Crystal & Space group & Theory & Remark & Result \\
\hline
YSCl & Pmmn & MACE-MPA-0+D3(BJ) (machine-learned potential) & - & cell volume V 157.3 Å³; number of formula units Z 2 \\
Fe$_{3}$Co$_{2}$ & P4/mmm & SevenNet-l3i5 (machine-learned potential) & - & cell volume V (Z = 2) 116.9 Å³; volume per atom 11.69 Å³ \\
NiSnF$_{6}$ & R-3 & r2SCAN-L & - & cell volume V (hexagonal axes) 304.9 Å³; number of formula units Z 3 \\
wurtzite AlN & P63mc & r²SCAN & - & cell volume V (4 atoms) 41.54 Å³ \\
Al$_{2}$In$_{2}$PAsSb$_{2}$ & Fmm2 & r²SCAN & - & cell volume V 895.2 Å³; number of formula units Z 4 \\
Ba2PbInTi2Nb2O12 & P-4m2 & r²SCAN & - & cell volume V 260.4 Å³; number of atoms in the cell 20 \\
InGaP$_{2}$ & P3m1 & PET-OMat-S (machine-learned potential) & - & cell volume V (4 atoms) 94.58 Å³ \\
WTe$_{2}$ (tungsten(IV) telluride) & Pa-3 & PBEsol & - & cell volume V (12 atoms) 286.9 Å³ \\
Rb3TiBr6 & P21/c & r2SCAN+U+rVV10 & - & cell volume V (20 atoms) 709.2 Å³; volume per atom 35.46 Å³ \\
VHf$_{2}$Se$_{4}$S$_{2}$ & C2/m & r2SCAN+rVV10 & - & cell volume V (18 atoms) 410.6 Å³ \\
NbC (niobium(IV) carbide) & P6$_{3}$/mmc & r²SCAN & - & cell volume V (Z = 4) 89.68 Å³ \\
YBrF$_{2}$ & R-3m & r²SCAN & - & cell volume V (hexagonal axes, 24 atoms) 434.9 Å³ \\
W3Co8Al & R3m & PBE & - & cell volume V (hexagonal axes) 433.4 Å³; number of formula units Z 3 \\
Ca$_{3}$SbBr$_{3}$ & Pm-3m & SCAN & - & cell volume V 226.3 Å³; number of formula units Z 1 \\
MnOF & C2/m & r2SCAN+U & - & cell volume V 133.8 Å³; number of formula units Z 4 \\
LiHF$_{2}$ (lithium hydrogen fluoride) & R-3m & PBE & - & cell volume V (hexagonal axes) 106.4 Å³; number of formula units Z 3 \\
LuNi2B2C & I4/mmm & PBEsol, at 300 K with vibrations, on the crystal relaxed again in that & - & cell volume V (12 atoms) 124.4 Å³ \\
ZrPtGeSi & Pmn2$_{1}$ & r²SCAN & - & cell volume V (8 atoms) 137.5 Å³ \\
CuAgCdSnS2Se2 & P1 & HISS & - & cell volume V 194.8 Å³; number of atoms in the cell 8 \\
YFe2Ge2 & I4/mmm & GAM & doubtful: it relaxed to a cell whose proportions differ from the given one's by over 8% & cell volume V (Z = 2) 167.2 Å³ \\
GaBi & P4/nmm & PBEsol & - & cell volume V 102.8 Å³; number of atoms in the cell 4 \\
beta-germanium(II) telluride & - & MS2 & - & cell volume V (8 atoms) 203.0 Å³ \\
PtNi$_{3}$Si$_{4}$ & Pmc2$_{1}$ & PBE & - & cell volume V (16 atoms) 208.6 Å³ \\
Bi$_{3}$GaS$_{3}$Te$_{2}$Se & Pm & rev-vdW-DF2 & - & cell volume V (10 atoms) 286.3 Å³ \\
ScFeGa$_{2}$ & Cmcm & r²SCAN & - & cell volume V 255.5 Å³; number of atoms in the cell 16 \\
BiSb$_{3}$Nb$_{4}$O$_{16}$ & P1 & PBEsol & doubtful: the cell isn't fully relaxed & cell volume V 324.8 Å³; number of formula units Z 1 \\
Cs$_{5}$SbS$_{4}$ & P1 & r2SCAN+rVV10 & - & cell volume V 439.1 Å³; number of atoms in the cell 10 \\
Y$_{6}$SbAs$_{3}$Se$_{2}$ & C2/m & r2SCAN+rVV10 & - & cell volume V 601.2 Å³; number of atoms in the cell 24 \\
YTaN2O & Pnma & PBEsol & - & cell volume V 241.7 Å³; number of atoms in the cell 20; volume per atom 12.09 Å³ \\
NASICON-type TlZr$_{2}$(PO$_{4}$)$_{3}$ & - & r²SCAN & - & cell volume V (hexagonal axes, 108 atoms) 1611 Å³ \\
CoNiAl5 & Cm & MACE-MPA-0 (machine-learned potential) & - & cell volume V 193.5 Å³; number of formula units Z 2; volume per atom 13.82 Å³ \\
CaV4O11 & Cmcm & r²SCAN & - & cell volume V 985.0 Å³; number of formula units Z 4 \\